* D03 AlFe3: GGA-PBEsol computed bandgap energy 0.00 eV; vs experimental value: band gap 0 eV (metallic, no gap)
* magnesium cadmium oxide MgCdO2 (space group R-3m, #166), CB electrons: HSE06+SOC thermoelectric power (TEP) at 600 K with doping of 1e+18 per cubic centimetre -412 μV/K, thermoelectric power (TEP) at 600 K with doping of 1e+19 per cubic centimetre -221 μV/K, thermoelectric power (TEP) at 600 K with doping of 1e+20 per cubic centimetre -75 μV/K
* Ca-La-Co-Ru compound Ca2La6CoRu (space group Fm-3m, #225): r²SCAN absorptive part of the interband relative permittivity at 3 eV 11, absorptive part of the interband relative permittivity at 5 eV 3.6
* Fe-Co-Pd compound FeCo3Pd (space group P21/m, #11): HSE (remark: doubtful: it includes the strain energy of another functional's geometry) enthalpy of formation -0.16 eV atom⁻¹
* MoNa2O2F4 (space group P21/c, #14): r²SCAN elastic stiffness constant C44 7.5 GPa, elastic stiffness constant C55 7.2 GPa, elastic stiffness constant C66 29.1 GPa, elastic stiffness constant C15 0.9 GPa, elastic stiffness constant C25 0.1 GPa, elastic stiffness constant C35 5.5 GPa
* Pb2SmAl3O8 (space group Pn-3m), Si on Al's site, in the growth that favours it most: r²SCAN with HSE06 band edges (remark: further charges may be stable; The perfect crystal gains by a distortion that a defect or a carrier set off in another calculation, so it is probably unstable at 0 K, and these numbers are for the undistorted form) defect formation energy of the +1 charge state for E_F at the valence band edge -2.76 eV, defect formation energy of the -1 charge state for E_F at the valence band edge 5.21 eV
* Mg-Sc-Cu compound MgScCu (space group Cmcm, #63): r²SCAN average DOS within approximately ±0.2 eV of the Fermi level 0.652 states/eV per atom, isotropically averaged Drude plasma energy 4.496 eV, direction-averaged ρλ 12.15 10⁻¹⁶ Ω m²
* Pnnm CaCl2(110) on P-4m2 InGaSb2(112) [zincblende (110)]: r²SCAN+rVV10 work of separation 0.259 J m-2, minimum distance across the interface d_min 2.72 Å, interfacial dipole 0.434 eV
* GeSi2O6 (space group P212121): r²SCAN ion-clamped dielectric constant 2.38, min ω_opt(Γ) 53 cm⁻¹, maximum zone-center phonon frequency with LO-TO splitting 1228 cm⁻¹
* Ru-Cu-Al compound Ru2CuAl3 (space group Cmmm, #65), pressure: 7.5 GPa: r²SCAN lowest Γ-point phonon frequency excluding acoustic modes (imaginary reported as negative) 149.8 cm⁻¹
* palladium selenide PdSe (space group P42/mbc, #135), (101) surface: r²SCAN surface energy per unit area 0.76 J m-2
* Mg-Pt-Zn compound MgPtZn4 (space group P6/mmm, #191): r²SCAN absorption cross section per unit volume of a small sphere in water from 400 to 700 nm 14 μm²/μm³, absorption cross section per unit volume of a small sphere in water from 700 to 1350 nm 3.6 μm²/μm³